Simulation summary

r2SCAN+rVV10 run on amorphous Si87Ca13 oxynitride with 43% N (remark: a learned potential made the glass) finished: Cahill-Pohl minimum thermal conductivity at 300 K = 1.3 W/(m K), Cahill-Pohl minimum thermal conductivity at high temperature = 1.6 W/(m K), longitudinal speed of sound = 7.44 km/s, transverse speed of sound = 4.35 km/s
r2SCAN+rVV10 run on non-crystalline Ta18.8Ti8La4O69.1 (remark: a learned potential made the glass) finished: Cahill-Pohl minimum thermal conductivity at 300 K = 0.80 W/(m K), Cahill-Pohl minimum thermal conductivity at high temperature = 0.87 W/(m K), longitudinal speed of sound = 4.27 km/s, transverse speed of sound = 2.31 km/s
r2SCAN+rVV10 run on non-crystalline Zn27.5Sn9.6In6.5O56.4 (remark: a learned potential made the glass) finished: Cahill-Pohl minimum thermal conductivity at 300 K = 0.95 W/(m K), Cahill-Pohl minimum thermal conductivity at high temperature = 1.1 W/(m K), longitudinal speed of sound = 5.20 km/s, transverse speed of sound = 2.58 km/s
r2SCAN+rVV10 run on amorphous Al82Si18 oxynitride with 50% N (remark: a learned potential made the glass) finished: Cahill-Pohl minimum thermal conductivity at 300 K = 1.5 W/(m K), Cahill-Pohl minimum thermal conductivity at high temperature = 2.1 W/(m K), longitudinal speed of sound = 8.94 km/s, transverse speed of sound = 5.01 km/s
r2SCAN+rVV10 run on non-crystalline In30.1Zn12.3O57.5 (remark: a learned potential made the glass) finished: Cahill-Pohl minimum thermal conductivity at 300 K = 0.88 W/(m K), Cahill-Pohl minimum thermal conductivity at high temperature = 0.98 W/(m K), longitudinal speed of sound = 4.95 km/s, transverse speed of sound = 2.42 km/s
r2SCAN+rVV10 run on non-crystalline Ga18.2Hf18.2O63.6 (remark: a learned potential made the glass) finished: Cahill-Pohl minimum thermal conductivity at 300 K = 0.93 W/(m K), Cahill-Pohl minimum thermal conductivity at high temperature = 1.0 W/(m K), longitudinal speed of sound = 4.89 km/s, transverse speed of sound = 2.50 km/s
r2SCAN+rVV10 run on amorphous C95H5 at 2.440 g/cm³ (remark: a learned potential made the glass) finished: Cahill-Pohl minimum thermal conductivity at 300 K = 1.9 W/(m K), Cahill-Pohl minimum thermal conductivity at high temperature = 3.9 W/(m K), longitudinal speed of sound = 12.8 km/s, transverse speed of sound = 7.23 km/s
r2SCAN+rVV10 run on amorphous In35Sn35Ge30 oxide (remark: a learned potential made the glass) finished: Cahill-Pohl minimum thermal conductivity at 300 K = 0.90 W/(m K), Cahill-Pohl minimum thermal conductivity at high temperature = 1.0 W/(m K), longitudinal speed of sound = 4.89 km/s, transverse speed of sound = 2.50 km/s
r2SCAN+rVV10 run on non-crystalline AsSbSeS (atomic ratio As:Sb:Se:S = 49:16:13:22) (remark: a learned potential made the glass; its conductivities tend to be high) finished: Cahill-Pohl minimum thermal conductivity at 300 K = 0.32 W/(m K), Cahill-Pohl minimum thermal conductivity at high temperature = 0.32 W/(m K), longitudinal speed of sound = 2.51 km/s, transverse speed of sound = 1.36 km/s
r2SCAN+rVV10 run on non-crystalline Al32.7Mg6.1Si2O59.2 (remark: a learned potential made the glass) finished: Cahill-Pohl minimum thermal conductivity at 300 K = 1.4 W/(m K), Cahill-Pohl minimum thermal conductivity at high temperature = 1.8 W/(m K), longitudinal speed of sound = 7.68 km/s, transverse speed of sound = 4.31 km/s
r2SCAN+rVV10 run on amorphous Si79Zr16Al5 oxynitride with 46% N (remark: a learned potential made the glass) finished: Cahill-Pohl minimum thermal conductivity at 300 K = 1.3 W/(m K), Cahill-Pohl minimum thermal conductivity at high temperature = 1.7 W/(m K), longitudinal speed of sound = 7.65 km/s, transverse speed of sound = 4.38 km/s
r2SCAN+rVV10 run on non-crystalline Si–Al–B–O–N (29.4 at.% Si, 10.1 at.% Al, 2.5 at.% B, 18.6 at.% O and 39.4 at.% N) (remark: a learned potential made the glass) finished: Cahill-Pohl minimum thermal conductivity at 300 K = 1.5 W/(m K), Cahill-Pohl minimum thermal conductivity at high temperature = 2.2 W/(m K), longitudinal speed of sound = 9.06 km/s, transverse speed of sound = 5.15 km/s
r2SCAN+rVV10 run on non-crystalline Al24.1Si9.8Li6.9O59.2 (remark: a learned potential made the glass) finished: Cahill-Pohl minimum thermal conductivity at 300 K = 1.3 W/(m K), Cahill-Pohl minimum thermal conductivity at high temperature = 1.6 W/(m K), longitudinal speed of sound = 6.87 km/s, transverse speed of sound = 3.95 km/s
r2SCAN+rVV10 run on amorphous Hf70Al23Ta7 oxide (remark: a learned potential made the glass) finished: Cahill-Pohl minimum thermal conductivity at 300 K = 0.96 W/(m K), Cahill-Pohl minimum thermal conductivity at high temperature = 1.1 W/(m K), longitudinal speed of sound = 4.95 km/s, transverse speed of sound = 2.64 km/s
r2SCAN+rVV10 run on non-crystalline GeSbSeS (atomic ratio Ge:Sb:Se:S = 23:11:42:24) (remark: a learned potential made the glass; its conductivities tend to be high) finished: Cahill-Pohl minimum thermal conductivity at 300 K = 0.28 W/(m K), Cahill-Pohl minimum thermal conductivity at high temperature = 0.29 W/(m K), longitudinal speed of sound = 2.34 km/s, transverse speed of sound = 1.31 km/s
r2SCAN+rVV10 run on non-crystalline Zn29.4In16.5O54.1 (remark: a learned potential made the glass) finished: Cahill-Pohl minimum thermal conductivity at 300 K = 0.90 W/(m K), Cahill-Pohl minimum thermal conductivity at high temperature = 1.0 W/(m K), longitudinal speed of sound = 4.99 km/s, transverse speed of sound = 2.42 km/s
r2SCAN+rVV10 run on non-crystalline AgSbTeSe (atomic ratio Ag:Sb:Te:Se = 23:23:27:27) (remark: a learned potential made the glass; its conductivities tend to be high) finished: Cahill-Pohl minimum thermal conductivity at 300 K = 0.30 W/(m K), Cahill-Pohl minimum thermal conductivity at high temperature = 0.30 W/(m K), longitudinal speed of sound = 2.52 km/s, transverse speed of sound = 1.27 km/s
r2SCAN+rVV10 run on non-crystalline In18.2Hf9.8Si6.2Ge2.2O63.6 (remark: a learned potential made the glass) finished: Cahill-Pohl minimum thermal conductivity at 300 K = 0.91 W/(m K), Cahill-Pohl minimum thermal conductivity at high temperature = 1.0 W/(m K), longitudinal speed of sound = 4.88 km/s, transverse speed of sound = 2.52 km/s
r2SCAN+rVV10 run on non-crystalline Si30.5Al3.4O66.1 (remark: a learned potential made the glass) finished: Cahill-Pohl minimum thermal conductivity at 300 K = 1.0 W/(m K), Cahill-Pohl minimum thermal conductivity at high temperature = 1.2 W/(m K), longitudinal speed of sound = 5.87 km/s, transverse speed of sound = 3.55 km/s
r2SCAN+rVV10 run on non-crystalline SiN (3.029 g/cc) (remark: a learned potential made the glass) finished: Cahill-Pohl minimum thermal conductivity at 300 K = 1.6 W/(m K), Cahill-Pohl minimum thermal conductivity at high temperature = 2.4 W/(m K), longitudinal speed of sound = 10.0 km/s, transverse speed of sound = 5.82 km/s
r2SCAN+rVV10 run on amorphous Ti52Si30La18 oxide (remark: a learned potential made the glass) finished: Cahill-Pohl minimum thermal conductivity at 300 K = 1.0 W/(m K), Cahill-Pohl minimum thermal conductivity at high temperature = 1.2 W/(m K), longitudinal speed of sound = 5.58 km/s, transverse speed of sound = 3.01 km/s
r2SCAN+rVV10 run on non-crystalline Si25.4Mg11.9O62.7 (remark: a learned potential made the glass) finished: Cahill-Pohl minimum thermal conductivity at 300 K = 1.1 W/(m K), Cahill-Pohl minimum thermal conductivity at high temperature = 1.3 W/(m K), longitudinal speed of sound = 5.88 km/s, transverse speed of sound = 3.48 km/s
r2SCAN+rVV10 run on non-crystalline Zr–Hf–La–O–N (21.6 at.% Zr, 10 at.% Hf, 5.6 at.% La, 45.2 at.% O and 17.6 at.% N) (remark: a learned potential made the glass) finished: Cahill-Pohl minimum thermal conductivity at 300 K = 0.94 W/(m K), Cahill-Pohl minimum thermal conductivity at high temperature = 1.1 W/(m K), longitudinal speed of sound = 5.31 km/s, transverse speed of sound = 2.75 km/s